Simulation summary

With PET-MAD-S 1.6 (machine-learned potential), we obtain for LaPd$_{2}$Sb$_{2}$ (space group P4/nmm) a unit-cell volume of 229.1 Å³, a number of atoms in the cell of 10 and a volume per atom of 22.91 Å³.
With r2SCAN meta-GGA, we obtain for BaScCuSe$_{3}$ (space group P2$_{1}$/m) a volume of the conventional unit cell of 301.7 Å³ and a number of atoms in the cell of 12.
Calculations on W2SSe3 (space group P3m1) with PET-OMAD-S+D3(BJ) (machine-learned potential) yield a unit cell volume (6 atoms) of 109.4 Å³.
With MACE-MPA-0 (machine-learned potential), we obtain for SrCd2YTe4 (space group P2/m) a unit-cell volume (Z = 1) of 262.5 Å³.
Calculations on Ag2GaAlO4 (space group C2/m) with SevenNet-l3i5 (machine-learned potential) yield a unit cell volume of 180.5 Å³ and a number of atoms in the cell of 16.
Calculations on Pu$_{2}$ZnGa$_{3}$ (space group P6$_{3}$/mmc) with r2SCAN meta-GGA yield a unit-cell volume (Z = 2) of 231.6 Å³.
Calculations on SrBr$_{2}$ (space group Pnnm) with r2SCAN+rVV10 yield a cell volume (Z = 2) of 222.4 Å³ and a volume per atom of 37.06 Å³.
Calculations on Cd2HgSe2Te (space group Imm2) with r2SCAN meta-GGA yield a volume of the unit cell of 372.6 Å³ and a number of formula units Z of 2.
With r2SCAN meta-GGA, we obtain for CsRbNaPO$_{4}$ (space group P2$_{1}$/m) a unit cell volume of 278.7 Å³, a number of atoms in the cell of 16 and a volume per atom of 17.42 Å³.
Calculations on VAs$_{4}$ (space group C2/c) with r2SCAN meta-GGA yield a cell volume of 386.2 Å³ and a number of atoms in the cell of 20.
With OFR2, we obtain for ZnCdO$_{2}$ (space group P-6m2) a conventional cell volume of 54.28 Å³ and a number of atoms in the cell of 4.
With r2SCAN+U, we obtain for Sr$_{8}$Mn$_{3}$RuO$_{16}$ (space group I4/mmm) a unit cell volume of 743.1 Å³, a number of atoms in the cell of 56 and a volume per atom of 13.27 Å³.